DFT results

1. RbCdIn₆ [P4/mmm, #123]: r²SCAN Cd 4d projected DOS at the Fermi level (states/eV per Cd atom) 0.006, In 5s projected DOS at the Fermi level (states/eV per In atom) 0.047, In 5p projected DOS at the Fermi level (states/eV per In atom) 0.29
2. SrNiNpS₃ [Cmcm, #63]: r²SCAN unsigned on-site spin magnetic moment (Ni, w/ SOC) 0.37 μB, unsigned on-site spin magnetic moment (Np, w/ SOC) 3.00 μB, net spin moment with SOC 2.87 μB per formula unit
3. La₃AuIn₂ [P4/mmm, #123]: r²SCAN avg. Bader charge (La) 1.27 e, avg. Bader charge (Au) -1.47 e, avg. Bader charge (In) -1.18 e
4. Cu₃PO₄ [I-42m, #121], mobile electrons: r2SCAN with spin–orbit coupling (remark: The undoped crystal's own electrons and holes change the coefficient by 10 μV/K or more up to 10²⁰ per cm³ at 300 K, up to 10²⁰ at 600 K and up to 10²⁰ at 900 K, and the second set's often at heavier doping and lower temperature too. Those values hang on the overlap, and on giving electrons and holes the same relaxation time. r2SCAN can close a real gap. HSE06 gives these bands a gap of 1.26 eV) Seebeck coefficient α for a doping density of 1e+18/cm³ at 600 K -28 uV/K, Seebeck coefficient α for a doping density of 1e+19/cm³ at 600 K -29 uV/K, Seebeck coefficient α for a doping density of 1e+20/cm³ at 600 K -33 uV/K, Seebeck coefficient α for a doping density of 1e+21/cm³ at 600 K -32 uV/K
5. SiO(NO3)2 [P21]: r2SCAN+rVV10 cell volume per atom 12.2 Å³ per atom
6. SrCu₂SiSe₂Te₂ [C2, #5]: PET-MAD-S 1.6 (machine-learned potential) (remark: without LO-TO splitting) highest optical phonon frequency at Γ 406 1/cm
7. Y₄N₃F [Cmmm, #65]: r²SCAN ε2 at 0.5 eV excluding the intraband (Drude) term 13, ε2 at 0.75 eV excluding the intraband (Drude) term 8.1, ε2 at 1 eV excluding the intraband (Drude) term 12, ε2 at 1.25 eV excluding the intraband (Drude) term 10, ε2 at 1.5 eV excluding the intraband (Drude) term 7.2, ε2 at 2 eV excluding the intraband (Drude) term 2.4
8. Sc6Rh5Ir [Cmmm]: r²SCAN unscreened Drude plasma frequency ħω_p 4.03 eV, minimum unscreened plasma energy over polarizations 3.95 eV, lowest plasmon energy 11.09 eV, plasmonic quality factor −ε1/ε2 at 633 nm 0.67, solar absorptance at zero transmittance 40 %, luminous transmittance of a 10 nm thick film 46 %
9. Cr2PdTe6 [P-31m], +0.5% uniaxial strain along [11-20]: HSE highest spin magnetic moment among all atomic sites 3.161 μB
10. ZnGa₅Al₂ [P-1, #2]: r²SCAN L* 97, CIE 1976 a* coordinate 0.00, b* value 0.00, chroma in the CIE L*a*b* colour space 0.00
11. Rb₄MnS₄ [P4₂/nmc, #137]: HSE theoretical minimum direct band gap 0.82 eV
12. La8Ti [I4/mmm]: r²SCAN rigidity modulus 14.6 GPa, modulus of elasticity 36.8 GPa, Poisson's ratio (μ) 0.26, density ρ 6.16 g cm⁻³, bulk modulus 25.7 GPa, universal anisotropic index 0.85
13. tetragonal ScVO₄(100) with a NaTl-type LiGa(110) overlayer: r2SCAN+rVV10 (remark: this method failed a lab check: work of separation) separation work 1.03 J/m²
14. RbTl₂In₃Cl₆ [C2/m, #12]: r2SCAN+rVV10 me* (DOS) 0.82 m₀, effective conduction band density of states (300 K) 1.8e+19 cm^-3, energy difference between the first and second conduction bands 0.69 eV, hole eff. mass 0.85 m₀, hole density-of-states effective mass 1.8 m₀, effective DOS Nv (T = 300 K) 6e+19 cm^-3
15. Ca2Au3Ga [Pmm2]: r²SCAN K0 64 GPa
16. Cs₂InSe₂I [I-4m2, #119], (110)-oriented surface: r2SCAN+rVV10 E_surf 0.29 J/m²
17. Ca₃Zn₃Te₂O₁₂ [Ia-3d, #230], point defect Te_{Zn}, at the chemical potential limit most favorable to the defect: r2SCAN with HSE06 band edges (remark: further charges may be stable) energy of formation for net charge +4 with the electron chemical potential at the VBM -4.22 eV, energy of formation for net charge +3 with the electron chemical potential at the VBM -3.27 eV, energy of formation for net charge +2 with the electron chemical potential at the VBM -2.46 eV, energy of formation for net charge +1 with the electron chemical potential at the VBM 0.51 eV, energy of formation for net charge 0 with the electron chemical potential at the VBM 3.96 eV
18. WTa2Mo6 [P-31m]: r²SCAN cell volume per atom 16.1 Å³ per atom
19. Ni2RhIr2 [C2/m]: r²SCAN cell volume per atom 12.7 Å³ per atom
20. Rh₂NbAl [P4/mmm, #123]: r²SCAN density ρ 9.37 g cm⁻³, energy above the convex hull of competing phases -6 meV atom⁻¹, atomization energy per atom 6.06 eV/atom, DOS at the Fermi level 0.51 per eV per atom
21. P₄N₄Cl₈ (K form): r2SCAN+rVV10 rigidity modulus 9.0 GPa, modulus of elasticity 21.8 GPa, Poisson's ratio (μ) 0.20, density ρ 2.30 g cm⁻³, bulk modulus 12.2 GPa, universal anisotropic index 0.78; vs measured: density 2.18 g/cm³ (pycnometry)
22. Hf₂ZrPd₃ [Cmmm, #65]: r²SCAN principal EFG component Vzz at the Hf site 2.74 ×10²¹ V/m², η of the EFG at Hf 0.98, abs(CQ) for Hf 223 MHz, maximum hafnium nuclear quadrupole resonance (NQR) frequency 42.9 MHz, principal EFG component Vzz at the Zr site -1.44 ×10²¹ V/m², η of the EFG at Zr 0.34
23. Rb₃NaMnCl₆ [R-3m, #166]: r2SCAN+U+rVV10 electron effective mass in the ab plane 0.46 m₀, c-axis electron effective mass 0.50 m₀
24. ordered Ba₀.₂₅Sr₀.₇₅Pd₂ [R3m, #160]: r²SCAN free-carrier plasma frequency 2.54 eV, vF,rms 4.11 ×10⁵ m/s, interconnect figure of merit ρλ 37.6 ×10⁻¹⁶ Ω m², minimum plasma frequency 2.52 eV, Drude plasma energy (maximum over directions) 2.58 eV, best-axis ρλ 35.4 ×10⁻¹⁶ Ω m²
25. Am₃SbO₃ [C2/m, #12]: r²SCAN ΔEf -2.63 eV/atom
26. Ti₂MoRu [P4/mmm, #123]: r²SCAN unscreened Drude plasma frequency ħω_p 6.60 eV, minimum unscreened plasma energy over polarizations 6.12 eV, lowest plasmon energy 10.92 eV, solar absorptance at zero transmittance 37 %, luminous transmittance of a 10 nm thick film 16 %, width of the photon-energy range with hyperbolic dispersion 0.00 eV
27. Ru₅Ni [P-6m2, #187], +3.6% [1-100] uniaxial strain, lateral dimensions fixed: r²SCAN near-Fermi-level density of states (DOS, window half-width ≈ 0.2 eV) 0.953 states/eV per atom, strain-induced change in total energy 26.65 meV atom⁻¹, uniaxial stress (tension positive) 17.29 GPa
28. Ir₄PdGa₅ [P4/mmm, #123]: r²SCAN density of states at the Fermi energy 0.21 per eV per atom
29. AuCN [R3m, #160]: G0W0+BSE binding energy of the first direct exciton 0.864 eV, EX (lowest bright state) 4.848 eV, index of refraction at 589 nm (excitons included) 2.012
30. ScZrRu2 [Fm-3m]: r²SCAN near-Fermi-level density of states (DOS, window half-width ≈ 0.2 eV) 0.403 states/eV per atom, average electron speed at the Fermi level 7.125 10⁵ m/s, Hill-averaged shear modulus GH 82.54 GPa, VRH-averaged elastic modulus E 214.4 GPa, stiffness matrix element C11 333.0 GPa, stiffness matrix element C12 99.54 GPa
31. Ca₈Cr₃RhV₄O₂₄ [P-1, #2]: r2SCAN+U, with HSE06's ε∞ highest optical phonon frequency for q → 0 including the nonanalytic term 791 1/cm, largest principal refractive index 2.55
32. Nb4CoNi [I422]: r²SCAN pressure coefficient of the highest-frequency mode 2.7 cm-1/GPa, Grüneisen parameter of the highest-frequency mode 1.74, smallest Gruneisen parameter of phonon modes at 50 cm-1 and above 0.7, bulk modulus of elasticity 206 GPa